Ba2Rh2Zn [R-3m] by PBEsol (remark: doubtful: the cell's symmetry or starting geometry may have kept it from a lower structure) => unit cell volume (hexagonal axes) 482.4 Å³, number of atoms in the cell 15
Cs2SnCd2Te4 [#12] by PBEsol => unit cell volume 662.6 Å³, number of atoms in the cell 18, volume per atom 36.81 Å³
Pt by LDA => unit cell volume 58.83 Å³, number of atoms in the cell 4
YIr4Ge6 [#121] by r2SCAN => unit cell volume 390.7 Å³, number of atoms in the cell 22
V4W3 [#139] by PET-OMAD-S (machine-learned potential) => unit cell volume (14 atoms) 197.8 Å³
Mg2Pt5B [#107] by r2SCAN => unit cell volume (Z = 2) 252.5 Å³
Na6Cd4(O2)(SO4)6 [#143] by r2SCAN => unit cell volume (Z = 1) 505.3 Å³
Au5Zn4Ge [#123] by HISS => unit cell volume (Z = 1) 162.1 Å³
ZrTi3Mn6Co2 [#156] by r2SCAN => unit cell volume 176.9 Å³, number of formula units Z 1
La4ZnAl3 [#166] by r2SCAN => unit cell volume (hexagonal axes) 660.7 Å³, number of formula units Z 3
FeGa2S4 [#82] by r2SCAN => unit cell volume (Z = 2) 296.5 Å³, volume per atom 21.18 Å³
Sc2NiAl8 [#123] by PBEsol => unit cell volume 179.1 Å³, number of atoms in the cell 11
Cs2CuInCl6 [#225] by PET-MAD-S 1.6 (machine-learned potential) => unit cell volume 1068 Å³, number of atoms in the cell 40
rock-salt ScN by LAK => unit cell volume (Z = 4) 93.44 Å³
BeCd2ZnTe4 [#160] by PET-OMAD-S (machine-learned potential) => unit cell volume (hexagonal axes) 708.4 Å³, number of atoms in the cell 24
BaLaAg2Sb2 [P-3m1] by r²SCAN+rVV10 => unit cell volume (Z = 1) 173.6 Å³
TaPtAl [#107] by rev-vdW-DF2 => unit cell volume (Z = 2) 93.99 Å³
α-AlF3 [R-3c] by SevenNet-l3i5 (machine-learned potential) => unit cell volume (hexagonal axes) 277.1 Å³, number of atoms in the cell 24
Ag2Zn4AlSi [#187] by SevenNet-l3i5 (machine-learned potential) => unit cell volume (8 atoms) 137.2 Å³
PdSi2 [#225] by HSE06 => unit cell volume (Z = 4) 190.9 Å³
Ti3Pd2NiGa2Al [#38] by r2SCAN => unit cell volume 267.9 Å³, number of formula units Z 2
SnTe2 [#186] by rev-vdW-DF2 => unit cell volume 188.5 Å³, number of atoms in the cell 6
Hf2ZrNbO8 [#115] by PBEsol => unit cell volume (12 atoms) 128.9 Å³
CaRhPdGe2 [#119] by HSE06 => unit cell volume 181.4 Å³, number of formula units Z 2